Crystal  Symmetry  System  Theory  Remark  Result
Nb2Co5Ir  Amm2, no. 38  -  DFT-r2SCAN  -  log-log slope of magnetic moment versus volume 3.39; bulk modulus 205 GPa
LiTl3Cr2Cl9  P-3m1  -  DFT-HSE06  -  calculated minimum direct band gap 0.57 eV; calculated band gap with SOC 0.57 eV
Ba3SnP3  P21/c, no. 14  mobile holes (h⁺)  HSE06 + SOC  -  Seebeck coefficient at 600 K and a carrier concentration of 1e+18 cm⁻³ 592 μV K⁻¹; Seebeck coefficient at 600 K and a carrier concentration of 1e+19 cm⁻³ 394 μV K⁻¹; Seebeck coefficient at 600 K and a carrier concentration of 1e+20 cm⁻³ 205 μV K⁻¹; Seebeck coefficient at 600 K and a carrier concentration of 1e+21 cm⁻³ 50 μV K⁻¹
CdRhPuO6  P-31c, no. 163  -  r2SCAN shifted to the HSE06 gap  -  RI (long-wavelength limit) 2.79; high-frequency dielectric constant ε_∞ 7.81; index of refraction at 589 nm 3.07; long-wavelength Δn 0.592; birefringence at 589 nm 0.505; direct optical absorption onset E_onset at 1 μm⁻¹ 1.79 eV
La2Pt3Al5  Ibam, no. 72  -  DFT-r2SCAN  -  ratio of absorption cross-section to particle volume for a small sphere suspended in water at wavelengths of 400 to 700 nm 17 μm²/μm³; ratio of absorption cross-section to particle volume for a small sphere suspended in water at wavelengths of 700 to 1350 nm 6.3 μm²/μm³
K2PaU2S6  C2/m, no. 12  -  r2SCAN+rVV10  -  energy above the ground-state hull 53 meV atom⁻¹; cohesive energy per atom 5.36 eV per atom; crystallographic density D_x 5.10 g/cm³; spin-orbit-corrected formation energy per atom -1.787 eV per atom
RaBiO2Cl  Cmcm, no. 63  -  r2SCAN+rVV10  -  bulk modulus B_0 44 GPa
Rb2UBr4F2  C2/m  -  r2SCAN+U  -  m*_h,b 2.9 m₀; hole effective mass at 17° from the normal to the ab plane 5.1 m₀; hole mass 17° off the a-axis 9.2 m₀
melt-quenched amorphous Fe56Co20Zr13B11  -  -  DFT-r2SCAN  a learned potential made the glass  mass density ρ_m 7.51 g/cm³
Ca5Pd2Sn  I4/mcm, no. 140  -  DFT-r2SCAN  -  volume per atom 28.0 Å3/atom
Y2Ni2Pt5Zn  P4/mbm, no. 127  -  DFT-r2SCAN  -  principal component of the electric field gradient at the yttrium site -3.70 ×10²¹ V/m²; asymmetry parameter η of the Y EFG tensor 0.69; principal component of the electric field gradient at the nickel site 3.31 ×10²¹ V/m²; modulus of the nickel nuclear quadrupole coupling e²Qq/h 13.0 MHz; maximum nickel nuclear quadrupole resonance (NQR) frequency 6.49 MHz
(C16H17ONSe)(C16H17O2N)  P1, no. 1  (011) face  r2SCAN+D4  -  γ_surf 0.10 J/m²
WMo7O24  Cm  -  r2SCAN+U  -  crystallographic density D_x 4.81 g/cm³; energy above the convex hull of competing phases 4 meV atom⁻¹
PrCr4Al8  I4/mmm, no. 139  -  DFT-r2SCAN  -  formation enthalpy -0.30 eV per atom
Cs2TlInI4  P2/m, no. 10  -  r2SCAN+rVV10 shifted to the HSE06 gap  -  RI (long-wavelength limit) 2.01; high-frequency dielectric constant ε_∞ 4.03; index of refraction at 589 nm 2.10; long-wavelength Δn 0.031; birefringence at 589 nm 0.039; Abbe number V_d 14
Zn2InPSe2  Imm2  temperature: 300  Boltzmann equation in r2SCAN+rVV10  -  direction-averaged lattice thermal conductivity κ_L at 300 K from dispersion-corrected r2SCAN 12.0 W/mK; lattice thermal conductivity along the least conductive direction at 300 K (BTE, r2SCAN) 8.33 W/mK; ratio of κ_L in the most conductive direction to that in the least conductive at 300 K (Boltzmann transport, r²SCAN) 1.75; average phonon broadening relative to mode frequency at 300 K from the BTE with the r2SCAN functional 0.94 %; fraction of the phonon thermal conductivity carried by interband tunneling at 300 K (r2SCAN BTE) 0.62 %